First-principles data

Calculations on CLa2 (P4/mmm, No. 123) with SevenNet-0 (machine-learned potential) yield a conventional cell volume of 78.40 Å³, a number of atoms in the cell of 3 and a volume per atom of 26.13 Å³. Calculations on NbO6Pb2Zr (P4/mmm, No. 123) with SevenNet-0 (machine-learned potential) yield a conventional cell volume (10 atoms) of 144.1 Å³. With DFT (r2SCAN), we obtain for Hf2SSb (R3m, No. 160) a conventional cell volume (hexagonal axes, Z = 3) of 241.7 Å³. With hybrid DFT (HSE06), we obtain for ZnY3N (Pm-3m) a conventional cell volume of 108.8 Å³, a number of formula units Z of 1 and a volume per atom of 21.75 Å³. Calculations on AcHO (F-43m, No. 216) with TM yield a conventional cell volume of 202.7 Å³ and a number of atoms in the cell of 12. With DFT (r2SCAN), we obtain for TbCoSi (P4/nmm) a conventional cell volume of 105.5 Å³ and a number of atoms in the cell of 6. Calculations on Rh2Se3 (Pbcn, No. 60) with r2SCAN+rVV10 yield a conventional cell volume of 362.6 Å³ and a number of atoms in the cell of 20. Calculations on Ac2Ba6Cu3N6O6Sr4 (Immm, No. 71) with DFT (r2SCAN) yield a conventional cell volume of 1079 Å³ and a number of atoms in the cell of 54. Calculations on GeNi8 (I4/mmm, No. 139) with SevenNet-l3i5 (machine-learned potential) yield a conventional cell volume of 199.2 Å³, a number of formula units Z of 2 and a volume per atom of 11.07 Å³. Calculations on Zr3Sn (P63/mmc) with DFT-PBEsol yield a conventional cell volume of 172.2 Å³ and a number of formula units Z of 2. With DFT (r2SCAN), we obtain for Au9Ba4In13 (P-6m2, No. 187) a conventional cell volume of 654.7 Å³ and a number of atoms in the cell of 26. With MACE-MPA-0 (machine-learned potential), we obtain for Ge4Ni3 (C2/m, No. 12) a conventional cell volume of 203.6 Å³, a number of atoms in the cell of 14 and a volume per atom of 14.54 Å³.